Computed values

## trigonal Ti₃O(0001) grown on cubic GaSb(111)A
r2SCAN+rVV10 results
remark: this method failed a lab check: work of separation
W_sep: 2.80 J/m²

## a-Ti₃₃.₃₃O₆₆.₆₇ (at.%), lanthanum-for-titanium substitution, avg. over sites
HSE06 results
remark: this method missed its lab check; a learned potential made the glass; only 1 of 6 sites gave a value
E_t − E_V, vertical transition -1 → 0: 0.20 eV
vertical charge transition level below the CBM, charge -1 to 0: 4.03 eV

## a-B₃₉N₂₆H₃₅ (at.%, density 1.960 g/cm³)
r2SCAN+rVV10 results
remark: a learned potential made the glass; this method failed its lab check; its conductivities tend to be low
thermal conductivity at 100 K from Allen-Feldman theory: 0.369 W/(m K)
thermal conductivity at 150 K from Allen-Feldman theory: 0.580 W/(m K)
thermal conductivity at 200 K from Allen-Feldman theory: 0.764 W/(m K)
thermal conductivity at 250 K from Allen-Feldman theory: 0.920 W/(m K)
thermal conductivity at 400 K from Allen-Feldman theory: 1.25 W/(m K)
thermal conductivity at 500 K from Allen-Feldman theory: 1.38 W/(m K)

## V4NiB4 (space group Immm), (141) surface, no spin
PBEsol results
specific surface energy: 3.50 J/m²

## trigonal Ga₂Mg₂S₃Te₂ (space group P3̄m1, trigonal)
r2SCAN+D3(BJ) results
hole conductivity effective mass (directional harmonic mean): 0.291 m_e

## PtSeTe/In2Se3-oct van der Waals heterostructure
r2SCAN+rVV10 results
remark: unreliable, as it has next to no gap
interface binding energy: 14.78 meV/Å^2
interface spacing: 3.532 Å
interfacial dipole step ΔV: -0.406 eV

## rhombohedral zinc hexafluorotitanate (space group R3̄, rhombohedral), hole carriers
HSE06 + spin-orbit coupling results
thermopower at room temperature for a doping level of 1e+18 cm⁻³: 769 μV/K
thermopower at room temperature for a doping level of 1e+19 cm⁻³: 570 μV/K
thermopower at room temperature for a doping level of 1e+20 cm⁻³: 373 μV/K
thermopower at room temperature for a doping level of 1e+21 cm⁻³: 184 μV/K

## orthorhombic nickel iron aluminum sulfide (NiFeAl₂S₅) (space group Pnma, orthorhombic)
r2SCAN+rVV10 results
average volume per atom: 18.5 Å³/atom

## orthorhombic yttrium cobalt germanide (YCoGe) (space group Pnma, orthorhombic)
r2SCAN results
largest local moment: 1.35 Bohr magnetons
magnetisation μ_0M: 0.00 T
spin polarization ratio at the Fermi energy (absolute value): 0.00 %
ferromagnetic stabilization energy relative to the lowest competing magnetic order: -67 meV per magnetic atom

## tetragonal BaPdSn₃ intermetallic (space group I4mm, tetragonal)
PBEsol + spin-orbit coupling results
electron–phonon coupling constant λ: 0.33
relative contribution of the three lowest phonon branches to λ: 31 %
T_c: 0.00 K
anisotropic T_c: 0.00 K
renormalized Sommerfeld coefficient γ_0(1 + λ_ep): 5.4 mJ/(K² mol of formula units)
spin-summed density of states at the Fermi energy: 0.35 per eV per atom

## monoclinic cobalt rhodium telluride (Co₂RhTe₆) (space group C2/m, monoclinic)
r2SCAN results
resistivity × MFP, worst axis: 172 ×10⁻¹⁶ Ω m²

## AgInP2Se6 (space group P-31c), In vacancy
HSE06 results
(-1/0) level relative to the valence band maximum: 0.46 eV
(-1/0) level's depth below the conduction band minimum: 0.99 eV
(-2/-1) level relative to the valence band maximum: 0.85 eV
(-2/-1) level's depth below the conduction band minimum: 0.59 eV
(-3/-2) level relative to the valence band maximum: 1.30 eV
(-3/-2) level's depth below the conduction band minimum: 0.15 eV

## tetragonal cesium neodymium sulfide (CsNdS₄) (space group P4/nbm, tetragonal)
r2SCAN+rVV10 results
in-plane electron effective mass m*_ab: 0.43 m_e
electron effective mass m_e* along the c direction: 2.5 m_e

## trigonal calcium manganese beryllium arsenide (CaMnBeAs₂) (space group P3m1, trigonal)
HSE06 results
calculated lowest direct bandgap: 1.46 eV

## marcasite-type cobalt ditelluride
r2SCAN results
root-mean-square displacement of Co along one axis at 0 K: 0.042 Å
root-mean-square displacement of Te along one axis at 0 K: 0.035 Å

## tetragonal MoCoRu₂ intermetallic (space group P4/mmm, tetragonal)
r2SCAN results
nearest-neighbour bond length d(Co–Ru): 2.65 Å
nearest-neighbour bond length d(Mo–Ru): 2.65 Å

## monoclinic copper titanium oxide (Cu₂TiO₄) (space group C2/c, monoclinic)
r2SCAN+U+rVV10 results
largest local moment: 0.64 Bohr magnetons
magnetisation μ_0M: 0.00 T
ferromagnetic stabilization energy relative to the lowest competing magnetic order: -62 meV per magnetic atom

## monoclinic mercury zinc selenide (HgZn₂Se₃) (space group Cc, monoclinic), mercury on the zinc site, 4a site at x = 0.0, y = 0.25, z = 0.51, growth conditions giving the lowest defect formation energy
r2SCAN+rVV10 with HSE06 band edges results
defect formation energy at the valence band maximum (q = 0): 0.14 eV

## Ba3Hf2O5S2 (space group I4/mmm)
r2SCAN results
remark: without LO-TO splitting
highest Γ-point phonon frequency: 688 cm-1

## orthorhombic La₄RhPd₃ intermetallic (space group Pmm2, orthorhombic)
r2SCAN results
plasma frequency ω_p: 4.12 eV
√⟨v_F²⟩: 5.06 ×10⁵ m/s
ρλ: 15.4 ×10⁻¹⁶ Ω m²
minimum unscreened plasma frequency: 3.40 eV
largest intraband plasma frequency: 4.60 eV
ρ_0λ along the best axis: 12.4 ×10⁻¹⁶ Ω m²

## RbNpBr6 (space group C2/m)
r2SCAN+rVV10 results
number of electrons in occupied 4p states per Rb atom: 6.0
band center ε_4p − E_VBM of occupied Rb states: -9.97 eV
number of electrons in occupied 6d states per Np atom: 2.5
number of electrons in occupied 5f states per Np atom: 3.8
band center ε_5f − E_VBM of occupied Np states: -1.25 eV
number of electrons in occupied 4p states per Br atom: 5.2

## tetragonal Ti₆CN₂ (space group P4₂/mnm, tetragonal)
PBEsol+DMFT at 600 K with a fixed double counting, paramagnetic results
calculated paramagnetic-phase band gap from dynamical mean-field theory: 0.0 eV
m*/m_DFT from DMFT: 1.17
electronic specific heat coefficient γ per formula unit from dynamical mean-field theory: 11.9 mJ/(mol K²)
largest instantaneous local magnetic moment along one axis from DMFT: 1.57 Bohr magnetons
DMFT long-time local moment along one axis in the paramagnetic state, maximum over sites: 0.09 Bohr magnetons

## tetragonal Ti₅GeSi₂ (space group I4/mcm, tetragonal)
r2SCAN results
heat of formation: -0.75 eV/atom

## hexagonal Hf₃AsP₂ (space group P6₃/mmc, hexagonal)
r2SCAN results
plasma frequency ω_p: 4.18 eV
√⟨v_F²⟩: 5.67 ×10⁵ m/s
ρλ: 16.5 ×10⁻¹⁶ Ω m²
minimum unscreened plasma frequency: 4.07 eV
largest intraband plasma frequency: 4.40 eV
ρ_0λ along the best axis: 15.0 ×10⁻¹⁶ Ω m²